## C40 TaSi2 in P6422, (0001) surface
r2SCAN results
remark: on (0001), next to Si and Ta
energy of H2's fragments side by side in r2SCAN: -0.67 eV